Calculated properties

Compound, Symmetry, Theory, Result
Mo-Pd-Rh compound MoPd7Rh, Fmm2, MACE-MPA-0 (machine-learned potential), unit-cell volume (36 atoms) 548.5 Å³; volume per atom 15.24 Å³
Ti-Nb-Mo-Al compound TiNbMoAl, P4mm, PET-OMAD-S (machine-learned potential), unit-cell volume 64.23 Å³; number of formula units Z 1
potassium zirconium fluoride K2ZrF6, Pmn2_1, r²SCAN, unit-cell volume (18 atoms) 297.7 Å³; volume per atom 16.54 Å³
lanthanum titanium nickel oxide La2TiNiO6, P4/mmm, GGA-PBEsol, unit-cell volume (10 atoms) 115.2 Å³
N2S7, P-1, rev-vdW-DF2, unit-cell volume 373.3 Å³; number of atoms in the cell 18
hafnium zirconium oxide HfZr2O6, P-3m1, GGA-PBEsol, unit-cell volume 96.67 Å³; number of formula units Z 1
V4B2SnGe, P-6m2, PET-MAD-S 1.6 (machine-learned potential), unit-cell volume 104.6 Å³; number of atoms in the cell 8
Cu2In2SeS3, C2, HSE, unit-cell volume (16 atoms) 357.1 Å³
Pt-Ag-Zn compound Pt6Ag2Zn, Fmmm, HSE, unit-cell volume (36 atoms) 555.4 Å³
SnSiO4, P6_3, r²SCAN-L, unit-cell volume 227.2 Å³; number of formula units Z 2; volume per atom 18.93 Å³
luzonite-type In0.75Ga0.25As, P-43m, PET-OMAD-S (machine-learned potential), unit-cell volume (8 atoms) 214.6 Å³
Ga2Al3N3P2, R3m, SevenNet-0 (machine-learned potential), "unit-cell volume (hexagonal axes, 30 atoms) 428.1 Å³; volume per atom 14.27 Å³"